Compound  Space group  Theory  Result
Zr₃PbCaSrO₉  Pnma, orthorhombic  r2SCAN meta-GGA  unit cell volume 819.6 Å³; number of formula units Z 4
Sn₁₄Pb₄Ni₆Eu₅  F-43m, cubic  PBE+U  cell volume (Z = 4) 2878 Å³
Zn₃MgS₃Te  P3m1, trigonal  PET-MAD-S 1.6 (machine-learned potential)  cell volume (8 atoms) 180.1 Å³
KHIBr  P6₃mc, hexagonal  PET-OMat-S+D3(BJ) (machine-learned potential)  volume of the unit cell (8 atoms) 320.1 Å³; volume per atom 40.02 Å³
PdMg  P4/mmm, tetragonal  r2SCAN meta-GGA  unit-cell volume (Z = 1) 31.30 Å³
Ag₂BiNi₂V₂O₁₂As  C2/c, monoclinic  r2SCAN+U  volume of the conventional unit cell 1016 Å³; number of formula units Z 4; volume per atom 12.70 Å³
AuBaO₂  C2/m, monoclinic  r2SCAN+D3(BJ)-ATM  conventional cell volume (Z = 4) 286.0 Å³
rock-salt NbC  Fm-3m, cubic  DFT (PBEsol)  cell volume V 88.25 Å³; number of atoms in the cell 8
TiTe  Pnma, orthorhombic  r2SCAN meta-GGA  unit cell volume (8 atoms) 172.6 Å³
SbIn₃S₄Te₂  Cm, monoclinic  DFT (PBEsol)  cell volume (20 atoms) 628.0 Å³
AlLiC  Pnma, orthorhombic  r2SCAN meta-GGA  unit-cell volume 119.8 Å³; number of formula units Z 4
ZnHg₃Cd₂Te₆  Cm, monoclinic  Stillinger-Weber (force field)  unit cell volume 788.3 Å³; number of formula units Z 2
rutile TiO₂  -  Buckingham (force field)  cell volume V 60.73 Å³; number of formula units Z 2; volume per atom 10.12 Å³
Lu₃SiC  Cmcm, orthorhombic  r2SCAN meta-GGA  volume of the conventional unit cell (Z = 4) 398.2 Å³; volume per atom 19.91 Å³
In₃Co₂Mn  Cmmm, orthorhombic  DFT (PBEsol)  unit cell volume (Z = 2) 208.8 Å³; volume per atom 17.40 Å³
SrP₆  Pm-3m, cubic  DFT (PBEsol)  unit cell volume 182.5 Å³; number of formula units Z 1